First-principles data

Within r2SCAN+rVV10 shifted to the HSE06 gap, Pb2PtBr8 [C2/m] is found to have a n(0) of 2.33, an ε_inf of 5.43, an index of refraction at 589 nm of 2.58, a double refraction at long wavelengths of 0.097, a birefringence at 589 nm of 0.215 and a direct absorption edge (α = 1 μm⁻¹) of 2.35 eV.
NdFe4Al8 (1 0 1) [I4/mmm, No. 139] (Al-terminated, with Fe2Al2 beneath) was studied in r2SCAN meta-GGA, where its workfunction equals 4.29 eV.
Within r2SCAN+U, Mn4OF8 [Cc, No. 9] is found to have a bulk-to-shear modulus ratio of 1.84, a longitudinal sound velocity of 3.94 km/s, a shear-wave speed cs of 2.21 km/s, a mean sound velocity vm of 2.46 km/s, a θ_Debye of 307 K and a minimum phonon thermal conductivity of 0.81 W/(m·K).
Li3RhH4 [Cmcm, No. 63] was studied in r2SCAN meta-GGA (remark: without LO-TO splitting), where its highest-frequency Γ mode without LO–TO splitting equals 1909 cm⁻¹.
Ba6CeO8 [Fm-3m, No. 225] was studied in r2SCAN+rVV10, where its magnetization M equals 0.00 μB per atom.
V5Mo4Rh [P4/mmm, No. 123] was studied in r2SCAN meta-GGA, where its width of the hyperbolic region equals 0.00 eV and its interband ε2 averaged over 800–2500 nm equals 71.
Ca8Rh [Fm-3m, No. 225] was studied in r2SCAN meta-GGA, where its volume magnetization μ0M equals 0.039 T and its spin polarization at the Fermi level equals 16 %.
Within r2SCAN meta-GGA, ScHO [F-43m, No. 216] is found to have a distance to the convex hull of 25 meV per atom, a cohesion energy of 5.45 eV atom⁻¹ and a crystal density of 3.51 g cm⁻³.